| crystal | space group | functional | result |
|---|---|---|---|
| Ga4N3As | P3m1 | GFN1-xTB (tight binding) | unit cell volume (8 atoms) 125.2 Å³ |
| tetragonal ordered AlP0.75As0.25 | P-4m2 | OFR2 | unit cell volume (8 atoms) 167.5 Å³ |
| PtSe2 | R-3m | rev-vdW-DF2 | unit cell volume (hexagonal axes) 389.7 Å³; number of formula units Z 6 |
| orthorhombic NbW | Cmme | SevenNet-l3i5 (machine-learned potential) | unit cell volume 137.0 Å³; number of formula units Z 4 |
| Ba2MgAg4Ga3 | P-4m2 | r2SCAN meta-GGA | unit cell volume (Z = 1) 240.4 Å³ |
| rhombohedral SrNbO3 | R-3m | r2SCAN+rVV10 | unit cell volume (hexagonal axes) 195.9 Å³; number of formula units Z 3 |
| triclinic uranyl selenate (UO2(SeO4)) | P-1 | r2SCAN+D4 | unit cell volume (Z = 2) 266.6 Å³ |
| tetragonal ZrPtNiZn | I-4m2 | PET-OMat-S (machine-learned potential) | unit cell volume (8 atoms) 125.2 Å³ |
| tetragonal magnesium indium selenide (MgIn2Se4) | I-42m | r2SCAN meta-GGA | unit cell volume (14 atoms) 402.2 Å³; volume per atom 28.73 Å³ |
| ReAlGe | I4mm | r2SCAN meta-GGA | unit cell volume 85.20 Å³; number of atoms in the cell 6 |
| bcc wolfram | - | DFT (PBEsol) | unit cell volume (2 atoms) 31.39 Å³ |
| orthorhombic C3H5Br5NNb | Pna21 | HSE06+D3(BJ) | unit cell volume (60 atoms) 1145 Å³; volume per atom 19.08 Å³ |
| hexagonal Ca2CuZn2As3 | P63/mmc | HSE06 hybrid DFT | unit cell volume (Z = 2) 332.0 Å³ |
| orthorhombic ruthenium disulphide (RuS2) | Pnnm | r2SCAN+D3(BJ) | unit cell volume 91.07 Å³; number of atoms in the cell 6 |
| tetragonal SrGa7P | I4mm | DFT (PBEsol) | unit cell volume 349.6 Å³; number of atoms in the cell 18; volume per atom 19.42 Å³ |
| trigonal Zr3TaW8 | P3m1 | HISS | unit cell volume (12 atoms) 217.0 Å³; volume per atom 18.08 Å³ |